Simulation summary

orthorhombic CoSbSe$_3$ in Pnma by r2SCAN+rVV10 → elastic constant (C44) 24.6 GPa, elastic constant (C55) 31.8 GPa, elastic constant (C66) 52.1 GPa
triclinic PdAu$_3$Zn in P$\bar{1}$ by r2SCAN → elastic constant (C11) 191 GPa, elastic constant (C12) 122 GPa, elastic constant (C13) 141 GPa, elastic constant (C22) 195 GPa, elastic constant (C23) 133 GPa, elastic constant (C33) 189 GPa
monoclinic Ca$_2$V$_3$O$_8$ in C2/m by r2SCAN+U → elastic constant (C11) 202 GPa, elastic constant (C12) 71.7 GPa, elastic constant (C13) 86.0 GPa, elastic constant (C22) 205 GPa, elastic constant (C23) 122 GPa, elastic constant (C33) 231 GPa
tetragonal cobalt mercury selenocyanate (HgCo(SeCN)$_4$) in I$\bar{4}$ by r2SCAN → elastic constant (C16) -0.3 GPa
hexagonal NdPdZn in P$\bar{6}$2m by r2SCAN → elastic constant (C11) 118 GPa, elastic constant (C12) 64.9 GPa, elastic constant (C13) 75.4 GPa, elastic constant (C33) 119 GPa, elastic constant (C44) 34.8 GPa
orthorhombic CaMgAl in Imma by r2SCAN → elastic constant (C11) 90.1 GPa, elastic constant (C12) 12.5 GPa, elastic constant (C13) 26.3 GPa, elastic constant (C22) 90.4 GPa, elastic constant (C23) 25.7 GPa, elastic constant (C33) 81.0 GPa
Na2CaP2S6·8H2O in C2/c by r2SCAN+rVV10 → elastic constant (C11) 52.2 GPa, elastic constant (C12) 16.8 GPa, elastic constant (C13) 25.5 GPa, elastic constant (C22) 45.4 GPa, elastic constant (C23) 20.2 GPa, elastic constant (C33) 39.4 GPa
RbDyZnTe3 in Cmcm by r2SCAN+rVV10 → elastic constant (C11) 61.2 GPa, elastic constant (C12) 14.2 GPa, elastic constant (C13) 9.5 GPa, elastic constant (C22) 28.3 GPa, elastic constant (C23) 10.2 GPa, elastic constant (C33) 70.5 GPa